Calculated properties

[PET-OMAD-S (machine-learned potential)] Be2GeSiAs4 [I-4]: unit-cell volume = 307.2 Å³, number of formula units Z = 2
[r2SCAN+rVV10] CoAl [P-6m2]: unit cell volume = 23.89 Å³, number of atoms in the cell = 2
[rVV10] Ga3N2P [R32]: unit cell volume (hexagonal axes, 36 atoms) = 721.5 Å³
[GGA-PBE] Al3PAs2 [I-4m2]: volume of the unit cell (Z = 2) = 271.3 Å³
[optB86b-vdW] HfAlSe [P4/nmm]: volume of the conventional unit cell (Z = 2) = 115.3 Å³
[r2SCAN meta-GGA] MgCd2ZnO4 [Pmm2]: cell volume = 111.0 Å³, number of formula units Z = 1
[SevenNet-0 (machine-learned potential)] SnSi2 [P3m1]: volume of the unit cell = 148.6 Å³, number of atoms in the cell = 6
[RPBE] WOCl4 [I4] (remark: it relaxed far from the starting structure): unit cell volume (12 atoms) = 505.4 Å³
[GGA-PBEsol] CdY2O4 [Cmcm]: unit cell volume (28 atoms) = 383.8 Å³
[r2SCAN meta-GGA] Li9Zn2P2F7 [Imm2]: unit cell volume (Z = 4) = 863.2 Å³
[r2SCAN+U] spinel NiFe2O4 [Fd-3m]: volume of the unit cell (56 atoms) = 603.7 Å³
[PET-OMat-S (machine-learned potential)] Cs2Pb2Cl3Br3 [P4mm]: unit cell volume = 407.8 Å³, number of formula units Z = 1
[r2SCAN meta-GGA] Hf2Zr [Immm]: unit-cell volume (12 atoms) = 268.2 Å³
[r2SCAN+SOC] Cu3P2 [P-4m2]: unit cell volume = 68.66 Å³, number of atoms in the cell = 5
[DFT-LDA] NaI2 [C2/m]: volume of the unit cell = 426.4 Å³, number of atoms in the cell = 12
[PET-OMat-S+D3(BJ) (machine-learned potential)] Na4H4TeSSe2 [Cm]: unit cell volume (24 atoms) = 456.2 Å³, volume per atom = 19.01 Å³
[r2SCAN+rVV10] Hg3BeTe4 [P-43m]: unit cell volume = 249.6 Å³, number of formula units Z = 1
[GGA-PBEsol] PbTiS3 [P4mm]: cell volume V (Z = 1) = 114.5 Å³, volume per atom = 22.90 Å³
[r2SCAN+SOC] Li2TlCl3 [Immm]: unit cell volume = 268.9 Å³, number of atoms in the cell = 12
[PBE+D3(BJ)] HfSeTe [P3m1]: unit cell volume = 238.7 Å³, number of atoms in the cell = 9, volume per atom = 26.52 Å³
[r2SCAN+rVV10] C10H8F3NO [P-1]: unit cell volume = 428.3 Å³, number of atoms in the cell = 46
[HSE06 hybrid DFT] In3AlAsSb3 [Cm]: cell volume = 509.1 Å³, number of atoms in the cell = 16
[GGA-PBEsol] ZrTi2PdSi4 [Pm]: unit cell volume = 121.9 Å³, number of atoms in the cell = 8, volume per atom = 15.24 Å³
[PET-OMAD-S (machine-learned potential)] CuScTe2 [R-3m]: volume of the conventional unit cell (hexagonal axes) = 278.4 Å³, number of atoms in the cell = 12